DFT results

MgZn2F6 (space group P-31m) was studied in r²SCAN, where its elastic constant (C11) equals 171 GPa, its elastic constant (C12) equals 86.0 GPa, its elastic constant (C13) equals 81.1 GPa, its elastic constant (C33) equals 125 GPa, its elastic constant (C44) equals 59.4 GPa and its elastic constant (C15) equals -0.5 GPa.
Within r2SCAN+rVV10, Ag4FrCl7 (space group Immm) is found to have a states at the Fermi level of 0.55 per eV per atom.
Within HISS, Pd3MnFe4 (space group P4/mmm) is found to have a computed band gap of 0.00 eV.
Within OFR2, VMgO3 (space group Cmcm) (-3% biaxial strain in the (010) plane, other dimensions held) is found to have a net moment of 0.20 μB/atom.